{"compound": "Ta2CrMn2Co", "space_group": "C2/m, monoclinic", "method": "AM05", "density of states within about 0.2 eV of the Fermi level [states/eV per atom]": 1.329}
{"compound": "Dy3Tl5", "space_group": "Cmcm", "method": "DFT (r2SCAN)", "states at Fermi level with spin-orbit coupling [per eV per atom]": 0.47}
{"compound": "HfAuGeSi", "space_group": "P4/nmm", "method": "WC", "density of states within about 0.2 eV of the Fermi level [states/eV per atom]": 0.420}
{"compound": "Ba2PtPuO6", "space_group": "C2/m, monoclinic", "method": "DFT (r2SCAN)", "effective density of valence states at 300 K [per cm³]": 4.5e+19, "distance to the next valence band of its spin [eV]": 0.52, "distance to the valence top of the other spin [eV]": 0.24}
{"compound": "TaRhIrAl", "space_group": "I-4m2, tetragonal", "method": "DFT (r2SCAN)", "field gradient's asymmetry (Ta)": 0.00, "field gradient Vzz (Rh) [×10²¹ V/m²]": -4.03, "field gradient's asymmetry (Rh)": 0.00}
{"compound": "ScRh2PtB", "space_group": "P4/mmm, tetragonal", "method": "DFT (r2SCAN)", "elastic constant (C11) [GPa]": 373, "elastic constant (C12) [GPa]": 136, "elastic constant (C13) [GPa]": 120, "elastic constant (C33) [GPa]": 426, "elastic constant (C44) [GPa]": 61.1, "elastic constant (C66) [GPa]": 92.0}
{"compound": "Cu4O(PO4)2", "space_group": "Pnma, orthorhombic", "system": "at 300 K", "method": "DFT (r2SCAN)", "median free path (heat carriers) [nm]": 14, "median speed (heat carriers) [km/s]": 2.5, "median lifetime (heat carriers) [ps]": 5.2}
{"compound": "Rb3Pb2Br3Cl4", "space_group": "Imm2, orthorhombic", "method": "r²SCAN+rVV10", "mean Bader charge (Rb) [e]": 0.88, "mean Bader charge (Pb) [e]": 1.24, "mean Bader charge (Br) [e]": -0.69, "mean Bader charge (Cl) [e]": -0.76}
{"compound": "MgAl2Si2", "space_group": "P-3m1, trigonal", "method": "HSE06 with spin–orbit coupling", "undoped conductivity over relaxation time (300 K) [×10¹⁸ per Ω m s]": 52, "undoped conductivity over relaxation time (600 K) [×10¹⁸ per Ω m s]": 58, "undoped conductivity over relaxation time (900 K) [×10¹⁸ per Ω m s]": 67}
{"compound": "CsMgPO4·6H2O", "space_group": "P63mc", "method": "r²SCAN+rVV10", "energy above hull [meV/atom]": 0.0, "cohesive energy [eV/atom]": 4.07, "density [g/cm³]": 2.48, "experimental value": "CsMgPO4(H2O)6 (phase not stated): density = 2.43 g/cm³ (298.55 K)"}
{"compound": "AlN (aluminium nitride)", "space_group": "P42/mnm, tetragonal", "system": "H interstitial", "method": "hybrid DFT (HSE06)", "transition level above valence band (+1/-1) [eV]": 3.39, "transition level below conduction band (+1/-1) [eV]": 1.82}
{"compound": "Ag2HgSnS4", "space_group": "Pmn21, orthorhombic", "system": "mobile electrons", "method": "r²SCAN with spin–orbit coupling", "remark": "The undoped crystal's own electrons and holes change the coefficient by 10 μV/K or more up to 10¹⁸ per cm³ at 600 K and up to 10¹⁹ at 900 K, and the second set's often at heavier doping and lower temperature too. Those values hang on the gap, and on giving electrons and holes the same relaxation time. r2SCAN usually makes a gap too narrow. HSE06 gives these bands a gap of 1.04 eV", "highest power factor over relaxation time (300 K) [×10¹⁰ W/(m K² s)]": 1.1, "highest power factor over relaxation time (600 K) [×10¹⁰ W/(m K² s)]": 3.2, "highest power factor over relaxation time (900 K) [×10¹⁰ W/(m K² s)]": 5.9}